Task: estimate the HISS result for the (010) surface of Ti2HgBr4 (space group C2/m) (6.9 Å film).
Answer: theoretical smallest direct gap 1.564 eV

Q: What does HSE give for Sc2S3 (scandium(III) sulfide) (space group No. 12) (under uniaxial strain of -1.5% in the [010] direction)?
A: The theoretical smallest direct gap is 2.259 eV.
As measured, unstrained Sc2S3 (Fddd) has a band gap of 2.78 eV.

Q: What does GGA-PBEsol give for AgLiO4Rb2Th (space group No. 8)?
A: The theoretical smallest direct gap is 2.909 eV.

Q: What does vdW-DF-cx give for Mg2AgAlTe4 (space group I-42m) (-1.5% biaxial strain in the (100) plane, other dimensions held)?
A: The theoretical smallest direct gap is 1.988 eV.